DFT results

| crystal | symmetry | theory | result |
|---|---|---|---|
| TiPtAl2 | P4/mmm | MACE-MPA-0 (machine-learned potential) | unit cell volume 61.20 Å³; number of atoms in the cell 4 |
| Cd2N | Pbcn | HSE03 | unit cell volume (12 atoms) 205.2 Å³; volume per atom 17.10 Å³ |
| bismuthinite (Bi2S3) | Pnma | GGA-PBE | unit cell volume 532.8 Å³; number of formula units Z 4 |
| Cs2AgNiF6 | I4/mmm | r²SCAN+U | volume of the unit cell 327.8 Å³; number of atoms in the cell 20; volume per atom 16.39 Å³ |